Computed values

C16H8Cl2Cu2N4O2 (P-1)
functional: r²SCAN+SOC
remark: The undoped crystal's own electrons and holes change the coefficient by 10 μV/K or more up to 10¹⁹ per cm³ at 300 K, up to 10²⁰ at 600 K and up to 10²¹ at 900 K, and the second set's often at heavier doping and lower temperature too. Those values hang on the gap, and on giving electrons and holes the same relaxation time. r2SCAN usually makes a gap too narrow. HSE06 gives these bands a gap of 0.80 eV; The holes are so heavy that they may hop rather than move in bands, which the calculation assumes
intrinsic conductivity per unit relaxation time (σ/τ) at T = 300 K: 0.025 ×10¹⁸ per Ω m s
intrinsic conductivity per unit relaxation time (σ/τ) at T = 600 K: 0.43 ×10¹⁸ per Ω m s
intrinsic conductivity per unit relaxation time (σ/τ) at T = 900 K: 1.2 ×10¹⁸ per Ω m s

trigonal barium calcium phosphide BaCa$_2$P$_2$ (P-3m1), +3% strain applied along the [11-20] axis
functional: PBEsol
lowest zone-center optical phonon frequency (negative if imaginary): 76.90 1/cm
relative permittivity ε$_r$ (electronic contribution, averaged over directions): 7.077
directionally averaged long-wavelength refractive index: 2.660

SrAl2H8 (C2/m)
functional: r2SCAN
V/N: 11.9 A^3/atom

orthorhombic ZnMg$_2$HgSeTe$_3$ (Amm2)
functional: LDA
formation energy: -0.57 eV per atom

orthorhombic magnesium selenide MgSe$_2$ (Pnnm)
functional: HSE06
calculated energy gap: 2.01 eV

YCoNiGe2 (I-4m2)
functional: r2SCAN
formation energy: -0.66 eV per atom

tetragonal intermetallic LaHfPt$_2$Al (I-4m2)
functional: r2SCAN
hyperbolic spectral bandwidth Δ(ħω): 0.00 eV
mean interband ε″ (800–2500 nm): 36

triclinic intermetallic Fe$_7$Al$_{12}$ (P-1)
functional: r2SCAN
modulus of rigidity: 73 GPa

monoclinic Pd$_2$Te$_2$Se (P2$_1$/m)
functional: HSE06
calculated SOC-corrected band gap: 0.00 eV

chalcopyrite silver aluminum telluride, +1.6% biaxial (110) strain at constant perpendicular cell length
functional: PBEsol
remark: without LO-TO splitting
ω$_{max}$(Γ): 300 1/cm

tetragonal nickel cobalt rhodium oxide NiCoRhO$_4$ (P4$_1$22), T/K = 300
functional: r²SCAN+U
lattice thermal conductivity: 18 W m-1 K-1
lattice contribution to thermal conductivity in the isotopically pure limit: 18 W m-1 K-1
phonon thermal conductivity for a grain size of 100 nm: 8.7 W m-1 K-1
phononic thermal diffusivity: 5.9 mm²/s
constant-volume heat capacity: 3.02 MJ/(m³ K)
heat-capacity-weighted anharmonic phonon linewidth as a percentage of frequency: 0.92

trigonal TlLiGeF$_6$ (P312)
functional: HSE06
calculated energy gap: 6.22 eV

Li2MnBr4 (Cmmm)
functional: r²SCAN+U
rms displacement of Li along the a axis at 298 K: 0.198 Å
b-axis RMS displacement of Li at 298 K: 0.206 Å
square root of the c-axis mean-square displacement (MSD) of Li at 298 K: 0.190 Å
rms displacement of Mn along the a axis at 298 K: 0.145 Å
b-axis RMS displacement of Mn at 298 K: 0.131 Å
square root of the c-axis mean-square displacement (MSD) of Mn at 298 K: 0.121 Å

tetragonal strontium rhodium gold nitride Sr$_2$RhAuN (P4/mmm)
functional: PBEsol
V/N: 21.2 A^3/atom

Ba5In5O12 (P-1)
functional: r2SCAN
occupation n_2p per O atom: 5.1
band center ε_2p − E$_F$ of occupied O states: -3.75 eV

trigonal titanium tin selenide Ti$_2$SnSe$_6$ (P-31m), under 1 GPa pressure
functional: HSE06+D3(BJ)
electronic DOS in a window of about ±0.2 eV centered on the Fermi energy: 0.061 states/eV per atom

Ba2CoNi4Ge4 (C2/m), (001) surface
functional: r2SCAN
E$_{surf}$: 0.51 J/m2

orthorhombic hafnium zirconium titanium oxide Hf$_2$ZrTiO$_8$ (Cmm2), (001) plane strained biaxially by -2.4%
functional: r2SCAN
static ε$_r$: 52.1

Al2NbVO8 (Pmma), +1.2% biaxial strain in the (001) plane
functional: r2SCAN
V/N: 11.6 A^3/atom

hexagonal cadmium sulfide (P6$_3$mc)
functional: r²SCAN+rVV10
Cd root mean square displacement (1D RMSD) at 0 K: 0.047 Å
S root mean square displacement (1D RMSD) at 0 K: 0.054 Å

tetragonal intermetallic BaAgAu$_2$Ga (I-4m2)
functional: r2SCAN
ε$_1$ at 633 nm: -10
imaginary part of the dielectric constant at a wavelength of 633 nm: 14

Au3Sb2 (Ibam), As substituting for Sb, 1 in 12
functional: PBEsol
electronic DOS in a window of about ±0.4 eV centered on the Fermi energy: 0.416 states/eV per atom

cubic ScB$_{12}$(100) deposited on tetragonal BiOF(001)
functional: r²SCAN+rVV10
remark: this method failed a lab check: work of separation
W$_{sep}$: 0.89 J/m2

rhombohedral intermetallic BaPdCuAl (R3m)
functional: r2SCAN
incompressibility: 57 GPa

tetragonal SnGeSi$_2$ (I-42d)
functional: r2SCAN
wavenumber of the most intense infrared band: 386 1/cm
integrated IR intensity (strongest peak): 14.7 km/mol
ΣI_IR: 46.1 km/mol
highest longitudinal-optic (LO) polar mode frequency: 394 1/cm

cubic intermetallic Ir$_2$TiGa (Fm-3m)
functional: PET-MAD-S 1.6 (machine-learned potential)
V/N: 14.4 A^3/atom

TiRuAl2 (F-43m)
functional: r2SCAN
a-axis lattice constant: 6.118 Å
volumetric mass density: 5.887 g/cm³
mean nearest-neighbour distance: 2.649 Å
shortest Ti nearest-neighbour distance: 2.649 Å
longest Ti bond length in the first coordination shell: 2.649 Å

trigonal AgNbAs$_2$O$_8$ (P-3m1)
functional: r2SCAN
electron effective mass m$_n$* (density of states): 1.8 m_0
effective conduction band density of states (300 K): 5.8e+19 cm⁻³
spacing of the two lowest CBs: 0.34 eV
hole mass: 4.7 m_0
valence-band density-of-states effective mass: 10 m_0
effective density of states in the valence band at 300 K: 8.1e+20 cm⁻³

rhombohedral WBa$_6$H$_6$O$_6$ (R-3), (0001) surface, against: Si
functional: HSE06, as a correction to r²SCAN+rVV10
surface ionization potential from the HSE06 hybrid functional: 5.24 eV
surface EA (HSE06): 2.09 eV

tetragonal strontium selenate (I4$_1$/amd)
functional: r2SCAN
principal EFG component V$_{zz}$ at the Sr site: -3.34 ×10²¹ V/m²
strontium electric field gradient (EFG) asymmetry parameter: 0.00
magnitude of the Sr quadrupole coupling constant: 24.6 MHz
highest Sr NQR frequency: 4.10 MHz
principal EFG component V$_{zz}$ at the Se site: -0.78 ×10²¹ V/m²
selenium electric field gradient (EFG) asymmetry parameter: 0.00

orthorhombic praseodymium nickel silicide PrNiSi$_2$ (Cmcm), (131) surface, spin-restricted
functional: r2SCAN
E$_{surf}$: 1.37 J/m2

Bi3Te4 (R-3m)
functional: r²SCAN+D4
V/N: 34.8 A^3/atom